We ran DFT-PBEsol on LiI (Fm-3m) (+1.5% biaxial strain in the (001) plane, other dimensions held) and found that its average electron effective mass is 0.28 m₀.
When α-ZrNI (Pmmn) is calculated with r2SCAN+rVV10, the average electron effective mass is 0.47 m₀.
When tetragonal Ag1 F2 H1 (P4/mmm, No. 123) is calculated with r2SCAN+D4, the average electron effective mass is 0.53 m₀.
We ran AM05 on tetragonal S4 Sn1 Ti1 (I-4, No. 82) and found that its average electron effective mass is 0.64 m₀.
When trigonal C2 Si1 Ti1 (P3m1, No. 156) (uniaxial strain ∥ [0001]: -2%) is calculated with DFT-PBEsol, the average electron effective mass is 0.25 m₀.
When trigonal As2 B3 Sb1 (P3m1, No. 156) is calculated with DFT-PBEsol, the average electron effective mass is 0.30 m₀.
When tetragonal Al3 P1 Sb2 (I-4m2, No. 119) is calculated with LAK, the average electron effective mass is 0.27 m₀.
We ran DFT (LDA) on MoSeTe (R3m) and found that its average electron effective mass is 0.54 m₀.
When tetragonal Al3 P2 Sb1 (I-4m2, No. 119) is calculated with TASK (remark: doubtful), the average electron effective mass is 0.34 m₀.
We ran DFT-PBE on monoclinic Co3 Li1 Na2 O6 (C2/m, No. 12) (remark: doubtful) and found that its average electron effective mass is 1.26 m₀.
When trigonal C6 Ge1 Hf1 Si4 (P3m1, No. 156) (1/1 superlattice) is calculated with DFT-PBE, the average electron effective mass is 0.94 m₀.
When monoclinic Pb2 S6 Sc1 Ta1 (C2/m, No. 12) is calculated with DFT-PBE (remark: doubtful), the average electron effective mass is 0.45 m₀.
When cubic BN (P = 4 GPa) is calculated with PBE+D3, the average electron effective mass is 0.39 m₀.
When trigonal Al1 Ga1 N2 (P3m1, No. 156) (-1.2% (0001) biaxial strain) is calculated with r2SCAN+D3(BJ), the average electron effective mass is 0.25 m₀.
We ran DFT-r2SCAN on HgGa2Te4 (I-4) (on the lattice of HgIn2Te4) and found that its average electron effective mass is 0.11 m₀.
When Al1 N1 is calculated with DFT (LDA), the average electron effective mass is 0.31 m₀.
When ilmenite-type MgGeO3 (R-3, No. 148) is calculated with GLLB-SC, the average electron effective mass is 0.41 m₀.
We ran r2SCAN+rVV10 on trigonal Ag2 Br6 Pt1 (P-3, No. 147) and found that its average electron effective mass is 2.21 m₀.
When tetragonal Mg1 Te2 Zn1 (P-4m2, No. 115) is calculated with MS2, the average electron effective mass is 0.16 m₀.
We ran r2SCAN+rVV10 on orthorhombic Ca2Si and found that its average electron effective mass is 0.30 m₀.
We ran AM05 on wurtzite BP and found that its average electron effective mass is 0.34 m₀. As measured, BP (zincblende, F-43m) has an electron mass of 0.67 m_e (300 K).
When cubic Ba1 F8 Sr3 (Pm-3m, No. 221) is calculated with GLLB-SC, the average electron effective mass is 0.56 m₀.
When monoclinic Ge4 Li4 Nb1 O20 Ta3 (Pm, No. 6) is calculated with DFT-PBE (remark: doubtful), the average electron effective mass is 2.22 m₀.
We ran PBE+D3(BJ) on rutile MgF2 (P42/mnm) (+1% uniaxial strain along [001]) and found that its average electron effective mass is 0.53 m₀.
When cubic KTaO3 (P = 20 GPa) is calculated with DFT-PBEsol, the average electron effective mass is 0.36 m₀. Experimentally, KTaO3 (Pm-3m) has an electron mass of 0.5 m_e (density-of-states, degenerate n-type, Schottky barrier tunnelling).
We ran DFT-PBEsol on trigonal N2 Sc1 Y1 (P3m1, No. 156) and found that its average electron effective mass is 0.69 m₀.
We ran DFT-r2SCAN on rhombohedral Ge4 In1 Lu3 O14 (R-3m, No. 166) and found that its average electron effective mass is 0.33 m₀.
We ran DFT-PBEsol on spinel Zn2SiO4 and found that its average electron effective mass is 0.30 m₀.
We ran DFT-r2SCAN on monoclinic Li1 O3 Ta1 (C2/m, No. 12) and found that its average electron effective mass is 1.32 m₀.
We ran WC on hexagonal diamond Si (P63/mmc) (at 4 GPa) (remark: doubtful: the gap is so narrow that the bands may be inverted) and found that its average electron effective mass is 0.26 m₀. As measured, Si (phase not stated) at ambient pressure has an electron mass of 0.19 m_e (lowest value of the anisotropic mass).
When ZrSiC2 (R3m) (+1.5% uniaxial strain along [0001]) is calculated with PBEsol+SOC, the average electron effective mass is 0.49 m₀.
When wurtzite BeO (P = 6 GPa) is calculated with DFT-PBEsol, the average electron effective mass is 0.61 m₀.